K2LiInAs2 (Cmce), As vacancy, site 8f at 0 0.1 0.23 by r2SCAN+rVV10 with HSE06 band edges (remark: further charges may be stable) -> zero phonon line (hole capture at charge 0) 1.04 eV, relaxation energy (hole capture at charge 0) 0.33 eV, mean phonon energy (hole capture at charge 0) 19 meV, lower bound on the Huang Rhys factor (hole capture at charge 0) 17.5, classical barrier to nonradiative capture (hole capture at charge 0) 0.39 eV, emission peak if radiative (hole capture at charge 0) 0.72 eV
K2TiO3 (Cmcm), Tm substituting for K by r2SCAN with HSE06 band edges (remark: further charges may be stable) -> zero phonon line (hole capture at charge +1) 4.36 eV, relaxation energy (hole capture at charge +1) 0.99 eV, mean phonon energy (hole capture at charge +1) 55 meV, classical barrier to nonradiative capture (hole capture at charge +1) 2.88 eV, emission peak if radiative (hole capture at charge +1) 3.37 eV, emission width at 300 K (hole capture at charge +1) 0.62 eV
weberite Ca<sub>2</sub>Sb<sub>2</sub>O<sub>7</sub>, Li<sub>Ca</sub>, Wyckoff position 4a (0, 0, 0) by r2SCAN with HSE06 band edges (remark: further charges may be stable) -> zero phonon line (electron capture at charge 0) 2.56 eV, relaxation energy (electron capture at charge 0) 1.32 eV, mean phonon energy (electron capture at charge 0) 54 meV, lower bound on the Huang Rhys factor (electron capture at charge 0) 24.4, classical barrier to nonradiative capture (electron capture at charge 0) 0.29 eV, emission peak if radiative (electron capture at charge 0) 1.24 eV
BeCN2 (I-42d), Fe on Be's site by r2SCAN with HSE06 band edges -> zero phonon line (hole capture at charge -1) 4.01 eV, relaxation energy (hole capture at charge -1) 1.32 eV, mean phonon energy (hole capture at charge -1) 81 meV, lower bound on the Huang Rhys factor (hole capture at charge -1) 16.3, classical barrier to nonradiative capture (hole capture at charge -1) 1.36 eV, emission peak if radiative (hole capture at charge -1) 2.69 eV
baddeleyite (ZrO<sub>2</sub>), Mo<sub>i</sub> by r2SCAN with HSE06 band edges (remark: further charges may be stable) -> zero phonon line (hole capture at charge +2) 2.77 eV, relaxation energy (hole capture at charge +2) 0.91 eV, emission peak if radiative (hole capture at charge +2) 1.86 eV, emission width at 300 K (hole capture at charge +2) 0.63 eV
orthorhombic YF3 (Pnma), interstitial Li by r2SCAN with HSE06 band edges (remark: further charges may be stable) -> zero phonon line (hole capture at charge 0) 9.05 eV, relaxation energy (hole capture at charge 0) 1.56 eV, mean phonon energy (hole capture at charge 0) 47 meV, lower bound on the Huang Rhys factor (hole capture at charge 0) 33.4, classical barrier to nonradiative capture (hole capture at charge 0) 9.02 eV, emission peak if radiative (hole capture at charge 0) 7.50 eV
CrVO4-type InPO<sub>4</sub>, Zn<sub>In</sub> by r2SCAN with HSE06 band edges (remark: further charges may be stable) -> zero phonon line (electron capture at charge 0) 2.97 eV, relaxation energy (electron capture at charge 0) 1.43 eV, mean phonon energy (electron capture at charge 0) 87 meV, lower bound on the Huang Rhys factor (electron capture at charge 0) 16.5, classical barrier to nonradiative capture (electron capture at charge 0) 0.41 eV, emission peak if radiative (electron capture at charge 0) 1.54 eV
rhombohedral TiZrPb<sub>2</sub>O<sub>6</sub> (R3m, rhombohedral), W<sub>Pb</sub>, Wyckoff position 3a (0, 0, 0.5) by HSE06 -> zero phonon line (hole capture at charge +3) 2.34 eV, relaxation energy (hole capture at charge +3) 1.03 eV, mean phonon energy (hole capture at charge +3) 72 meV, lower bound on the Huang Rhys factor (hole capture at charge +3) 14.2, classical barrier to nonradiative capture (hole capture at charge +3) 0.42 eV, emission peak if radiative (hole capture at charge +3) 1.31 eV
triclinic Ba<sub>3</sub>V<sub>2</sub>O<sub>18</sub>P<sub>4</sub> (P-1, triclinic), Si<sub>V</sub> by r2SCAN with HSE06 band edges -> zero phonon line (hole capture at charge -1) 2.34 eV, relaxation energy (hole capture at charge -1) 1.24 eV, mean phonon energy (hole capture at charge -1) 56 meV, lower bound on the Huang Rhys factor (hole capture at charge -1) 22.2, classical barrier to nonradiative capture (hole capture at charge -1) 0.24 eV, emission peak if radiative (hole capture at charge -1) 1.10 eV
monoclinic MgSrP<sub>3</sub>O<sub>2</sub>N<sub>5</sub> (P2<sub>1</sub>/c, monoclinic), Li<sub>Sr</sub> by r2SCAN with HSE06 band edges (remark: further charges may be stable) -> zero phonon line (electron capture at charge 0) 4.56 eV, relaxation energy (electron capture at charge 0) 0.87 eV, mean phonon energy (electron capture at charge 0) 97 meV, classical barrier to nonradiative capture (electron capture at charge 0) 3.95 eV, emission peak if radiative (electron capture at charge 0) 3.70 eV, emission width at 300 K (electron capture at charge 0) 0.70 eV
melilite-type MgBa<sub>2</sub>Si<sub>2</sub>O<sub>7</sub>, Li<sub>Mg</sub> by r2SCAN with HSE06 band edges (remark: further charges may be stable) -> zero phonon line (electron capture at charge 0) 4.46 eV, relaxation energy (electron capture at charge 0) 1.31 eV, mean phonon energy (electron capture at charge 0) 69 meV, lower bound on the Huang Rhys factor (electron capture at charge 0) 18.9, classical barrier to nonradiative capture (electron capture at charge 0) 1.90 eV, emission peak if radiative (electron capture at charge 0) 3.15 eV
tetragonal SnBeAg<sub>2</sub>S<sub>4</sub> (I-4, tetragonal), Sn<sub>Ag</sub>, Wyck. 2c, x/a = 0, y/b = 0.5, z/c = 0.25 by r2SCAN with HSE06 band edges -> zero phonon line (hole capture at charge -1) 1.61 eV, relaxation energy (hole capture at charge -1) 0.62 eV, mean phonon energy (hole capture at charge -1) 17 meV, classical barrier to nonradiative capture (hole capture at charge -1) 0.40 eV, emission peak if radiative (hole capture at charge -1) 1.00 eV, emission width at 300 K (hole capture at charge -1) 0.43 eV
2H-WSe<sub>2</sub>, B<sub>Se</sub> by r2SCAN+rVV10 with HSE06 band edges -> zero phonon line (electron capture at charge 0) 1.25 eV, relaxation energy (electron capture at charge 0) 0.10 eV, mean phonon energy (electron capture at charge 0) 45 meV, lower bound on the Huang Rhys factor (electron capture at charge 0) 2.2, classical barrier to nonradiative capture (electron capture at charge 0) 3.31 eV, emission peak if radiative (electron capture at charge 0) 1.15 eV
BaTi5O11 (P21/c), interstitial Ba by HSE06 -> zero phonon line (hole capture at charge +1) 3.69 eV, relaxation energy (hole capture at charge +1) 1.02 eV, mean phonon energy (hole capture at charge +1) 82 meV, lower bound on the Huang Rhys factor (hole capture at charge +1) 12.4, classical barrier to nonradiative capture (hole capture at charge +1) 1.74 eV, emission peak if radiative (hole capture at charge +1) 2.67 eV
Si-I, Ti<sub>i</sub> by r2SCAN with HSE06 band edges (remark: further charges may be stable) -> zero phonon line (electron capture at charge +2) 0.94 eV, relaxation energy (electron capture at charge +2) 0.07 eV, emission peak if radiative (electron capture at charge +2) 0.87 eV, emission width at 300 K (electron capture at charge +2) 0.14 eV
monoclinic V<sub>3</sub>AlO<sub>9</sub> (C2/c, monoclinic), O<sub>i</sub> by r2SCAN with HSE06 band edges -> zero phonon line (electron capture at charge +1) 2.09 eV, relaxation energy (electron capture at charge +1) 0.84 eV, emission peak if radiative (electron capture at charge +1) 1.25 eV, emission width at 300 K (electron capture at charge +1) 0.72 eV
hexagonal CuLa<sub>3</sub>GeS<sub>7</sub> (P6<sub>3</sub>, hexagonal), v<sub>La</sub> by r2SCAN with HSE06 band edges (remark: further charges may be stable) -> zero phonon line (electron capture at charge -2) 1.33 eV, relaxation energy (electron capture at charge -2) 0.39 eV, mean phonon energy (electron capture at charge -2) 23 meV, lower bound on the Huang Rhys factor (electron capture at charge -2) 17.0, classical barrier to nonradiative capture (electron capture at charge -2) 0.56 eV, emission peak if radiative (electron capture at charge -2) 0.94 eV
monoclinic ZnBa<sub>2</sub>O<sub>3</sub> (C2/c, monoclinic), Eu<sub>Ba</sub>, 8f site at (0.24, 0.1, 0.93) by r2SCAN with HSE06 band edges -> zero phonon line (hole capture at charge 0) 2.41 eV, mean phonon energy (hole capture at charge 0) 35 meV, emission peak if radiative (hole capture at charge 0) 1.59 eV
B-Nb<sub>2</sub>O<sub>5</sub> (C2/c, monoclinic), O<sub>i</sub> by DD-RSH-CAM -> zero phonon line (hole capture at charge 0) 2.58 eV, relaxation energy (hole capture at charge 0) 1.48 eV, emission peak if radiative (hole capture at charge 0) 1.09 eV, emission width at 300 K (hole capture at charge 0) 0.83 eV
HgBeS2 (Pna21), interstitial S by r2SCAN with HSE06 band edges -> zero phonon line (electron capture at charge +1) 1.78 eV, relaxation energy (electron capture at charge +1) 0.45 eV, mean phonon energy (electron capture at charge +1) 40 meV, classical barrier to nonradiative capture (electron capture at charge +1) 1.00 eV, emission peak if radiative (electron capture at charge +1) 1.33 eV, emission width at 300 K (electron capture at charge +1) 0.39 eV
hexagonal GaNa<sub>3</sub>K<sub>6</sub>Sb<sub>4</sub> (P6<sub>3</sub>/mmc, hexagonal), v<sub>Na</sub> by r2SCAN+rVV10 with HSE06 band edges (remark: further charges may be stable) -> zero phonon line (electron capture at charge 0) 0.91 eV, relaxation energy (electron capture at charge 0) 0.45 eV, mean phonon energy (electron capture at charge 0) 15 meV, lower bound on the Huang Rhys factor (electron capture at charge 0) 30.3, classical barrier to nonradiative capture (electron capture at charge 0) 0.12 eV, emission peak if radiative (electron capture at charge 0) 0.46 eV
δ-UO<sub>3</sub>, v<sub>U</sub> by r2SCAN with HSE06 band edges (remark: The perfect crystal gains by a distortion that a defect or a carrier set off in another calculation, so it is probably unstable at 0 K, and these numbers are for the undistorted form) -> zero phonon line (hole capture at charge -3) 1.99 eV, relaxation energy (hole capture at charge -3) 0.93 eV, classical barrier to nonradiative capture (hole capture at charge -3) 0.30 eV, emission peak if radiative (hole capture at charge -3) 1.05 eV
monoclinic GeNb<sub>2</sub>O<sub>6</sub> (Cc, monoclinic), As<sub>Ge</sub> by r2SCAN with HSE06 band edges (remark: further charges may be stable) -> zero phonon line (hole capture at charge 0) 2.34 eV, relaxation energy (hole capture at charge 0) 0.50 eV, mean phonon energy (hole capture at charge 0) 80 meV, lower bound on the Huang Rhys factor (hole capture at charge 0) 6.2, classical barrier to nonradiative capture (hole capture at charge 0) 1.70 eV, emission peak if radiative (hole capture at charge 0) 1.84 eV
trigonal MoSeS (P-3m1, trigonal), v<sub>Se</sub> by r2SCAN+rVV10 with HSE06 band edges -> zero phonon line (hole capture at charge -1) 0.78 eV, relaxation energy (hole capture at charge -1) 0.08 eV, emission peak if radiative (hole capture at charge -1) 0.70 eV, emission width at 300 K (hole capture at charge -1) 0.15 eV
orthorhombic VBa<sub>2</sub>N<sub>3</sub> (Cmce, orthorhombic), Va<sub>N</sub>, 8f site at (0, 0.1, 0.37) by r2SCAN with HSE06 band edges (remark: further charges may be stable) -> zero phonon line (electron capture at charge +2) 1.45 eV, relaxation energy (electron capture at charge +2) 0.32 eV, mean phonon energy (electron capture at charge +2) 69 meV, lower bound on the Huang Rhys factor (electron capture at charge +2) 4.7, classical barrier to nonradiative capture (electron capture at charge +2) 0.97 eV, emission peak if radiative (electron capture at charge +2) 1.12 eV
β-Sr2SiO4 (P21/c), N on O's site, site 4e at 0.29 0.0 0.57 by HSE06 -> zero phonon line (electron capture at charge 0) 3.37 eV, relaxation energy (electron capture at charge 0) 1.39 eV, mean phonon energy (electron capture at charge 0) 64 meV, lower bound on the Huang Rhys factor (electron capture at charge 0) 21.9, classical barrier to nonradiative capture (electron capture at charge 0) 0.70 eV, emission peak if radiative (electron capture at charge 0) 1.97 eV
monoclinic Nb<sub>2</sub>SrO<sub>6</sub>, Sr<sub>i</sub> by r2SCAN with HSE06 band edges (remark: further charges may be stable) -> zero phonon line (hole capture at charge +1) 4.05 eV, relaxation energy (hole capture at charge +1) 0.96 eV, mean phonon energy (hole capture at charge +1) 69 meV, lower bound on the Huang Rhys factor (hole capture at charge +1) 13.9, classical barrier to nonradiative capture (hole capture at charge +1) 2.49 eV, emission peak if radiative (hole capture at charge +1) 3.09 eV
rhombohedral CaGeB<sub>2</sub>O<sub>6</sub> (R-3, rhombohedral), Li<sub>Ca</sub> by r2SCAN with HSE06 band edges (remark: further charges may be stable) -> zero phonon line (electron capture at charge 0) 5.04 eV, relaxation energy (electron capture at charge 0) 1.45 eV, mean phonon energy (electron capture at charge 0) 89 meV, lower bound on the Huang Rhys factor (electron capture at charge 0) 16.2, classical barrier to nonradiative capture (electron capture at charge 0) 2.22 eV, emission peak if radiative (electron capture at charge 0) 3.59 eV
cubic ZnSe, Se<sub>Zn</sub> by r2SCAN with HSE06 band edges -> zero phonon line (electron capture at charge +1) 1.74 eV, relaxation energy (electron capture at charge +1) 0.41 eV, mean phonon energy (electron capture at charge +1) 22 meV, classical barrier to nonradiative capture (electron capture at charge +1) 1.08 eV, emission peak if radiative (electron capture at charge +1) 1.33 eV, emission width at 300 K (electron capture at charge +1) 0.35 eV
alpha-quartz SiO2 (P3221), interstitial Na by DD-RSH-CAM (remark: further charges may be stable) -> zero phonon line (hole capture at charge 0) 9.74 eV, relaxation energy (hole capture at charge 0) 3.58 eV, mean phonon energy (hole capture at charge 0) 66 meV, lower bound on the Huang Rhys factor (hole capture at charge 0) 54.6, classical barrier to nonradiative capture (hole capture at charge 0) 2.65 eV, emission peak if radiative (hole capture at charge 0) 6.16 eV
triclinic GaBi<sub>25</sub>O<sub>39</sub> (P1, triclinic), Bi<sub>Ga</sub> by r2SCAN with HSE06 band edges (remark: further charges may be stable) -> zero phonon line (electron capture at charge +1) 2.12 eV, relaxation energy (electron capture at charge +1) 0.88 eV, mean phonon energy (electron capture at charge +1) 56 meV, emission peak if radiative (electron capture at charge +1) 1.24 eV, emission width at 300 K (electron capture at charge +1) 0.59 eV
alpha-PbO, C<sub>O</sub> by HSE06 (remark: further charges may be stable) -> zero phonon line (electron capture at charge +3) 1.12 eV, relaxation energy (electron capture at charge +3) 0.44 eV, mean phonon energy (electron capture at charge +3) 64 meV, classical barrier to nonradiative capture (electron capture at charge +3) 0.26 eV, emission peak if radiative (electron capture at charge +3) 0.68 eV, emission width at 300 K (electron capture at charge +3) 0.43 eV